DFT results

| Formula | Space group | Method | Remark | Result |
|---|---|---|---|---|
| CaSn$_{2}$S$_{3}$ | P$\bar{3}$m1, No. 164 | hybrid DFT (HSE06) | - | unit cell volume (Z = 1) 146.7 Å³ |
| BaS$_{2}$ | I4/mcm, No. 140 | r2SCAN+D3 | - | cell volume V 327.2 Å³; number of formula units Z 4; volume per atom 27.27 Å³ |
| SiO$_{2}$ | C2, No. 5 | BKS (force field) | - | cell volume V (24 atoms) 423.4 Å³; volume per atom 17.64 Å³ |
| W$_{4}$V$_{3}$ | R$\bar{3}$m, No. 166 | DFT (PBEsol) | - | unit cell volume (hexagonal axes, 21 atoms) 304.8 Å³; volume per atom 14.51 Å³ |
| Fe$_{2}$RuRh$_{3}$Sn$_{2}$ | Pn$\bar{3}$m, No. 224 | DFT (r2SCAN) | - | unit cell volume (16 atoms) 239.0 Å³ |
| PdCoNi4 | Pmmm | DFT (PBEsol) | - | cell volume 66.95 Å³; number of atoms in the cell 6 |
| AgReO$_{4}$ scheelite | - | DFT (PBE) | - | unit cell volume 361.6 Å³; number of formula units Z 4 |
| TiSn | P$\bar{6}$m2, No. 187 | DFT (PBE) | - | cell volume V (2 atoms) 58.53 Å³ |
| TiNbMo$_{6}$ | Amm2, No. 38 | SOGGA | - | volume of the conventional unit cell (16 atoms) 247.1 Å³ |
| Sb$_{2}$TeCl | R$\bar{3}$m, No. 166 | r2SCAN+rVV10 | - | unit cell volume (hexagonal axes) 774.7 Å³; number of atoms in the cell 24 |
| Na$_{2}$TaVSe$_{4}$ | P$\bar{6}$m2, No. 187 | DFT (r2SCAN) | - | cell volume 157.1 Å³; number of atoms in the cell 8; volume per atom 19.64 Å³ |
| Ni$_{3}$IrSi$_{4}$ | Pm, No. 6 | DFT (r2SCAN) | - | cell volume V 100.7 Å³; number of formula units Z 1 |
| LiAgSnAs$_{2}$ | P$\bar{4}$m2, No. 115 | PBE+D3 | - | conventional cell volume 114.8 Å³; number of formula units Z 1 |
| CsSc$_{6}$Ir$_{6}$Al$_{2}$Te$_{2}$ | P$\bar{4}$m2, No. 115 | DFT (r2SCAN) | - | conventional cell volume (Z = 1) 359.5 Å³ |
| Ti$_{2}$TaNbRu$_{2}$Al$_{10}$ | I4/mmm, No. 139 | hybrid DFT (HSE06) | - | unit cell volume (32 atoms) 488.1 Å³ |
| CuVS2 | P-3m1 | DFT (r2SCAN) | not the ground state | volume of the unit cell (Z = 1) 60.88 Å³ |